DFT results

In2Ga4PAs5 in Pmm2, -3.6% uniaxial strain along [001], other dimensions held | SevenNet-l3i5+D3(BJ) (machine-learned potential) (remark: without LO-TO splitting) | highest zone-center phonon: 363 cm⁻¹
Ag2Au2Bi in No. 12 | r2SCAN | elastic constant (C44): 20.1 GPa | elastic constant (C55): 15.5 GPa | elastic constant (C66): 19.0 GPa | elastic constant (C15): 0.3 GPa | elastic constant (C25): -7.7 GPa | elastic constant (C35): -3.2 GPa